DFT results

According to r2SCAN+D3, SiI4 (Pa-3) has a calculated band gap of 3.1 eV.
According to HSE06, CaTa6C3S6 (C2/m, no. 12) has a calculated band gap of 0.0 eV.
According to HSE06, Ho2Sc2BCl5 (C2/m, no. 12) (remark: 4f levels left out) has a calculated band gap of 0.0 eV.
At the HSE06 level, K6Br2Cl3F (C2/m, no. 12) shows a calculated band gap of 5.9 eV.
At the HSE06 level, RbMoO2F3 (Imma, no. 74) shows a calculated band gap of 5.2 eV.
At the B3PW91 level, Na4BaP2 (R-3m) shows a calculated band gap of 1.9 eV.
According to r²SCAN, Ta5Ni6Sn6 (Cm, no. 8) has a calculated band gap of 0.0 eV.
According to WC, rhombohedral LaGaO3 (R-3c, no. 167) (+2.4% isotropic strain within the (0001) plane) has a calculated band gap of 3.0 eV. Experimentally, unstrained LaGaO3 (orthorhombic perovskite, Pnma) has a band gap of 4.4 eV.
At the HSE06 level, a randomly substituted solid solution of Cu2SiSe2.688S0.312 (Cc, no. 9) shows a calculated band gap of 1.5 eV.
According to HSE06, C7H5CuN3O2 (Pnma, no. 62) has a calculated band gap of 3.4 eV.
At the PBEsol+DMFT level, SrMn2Sn2 (I4/mmm) shows a calculated band gap of 0.0 eV.
At the HSE06 level, K2MoOCl5 (I4mm, no. 107) shows a calculated band gap of 2.6 eV.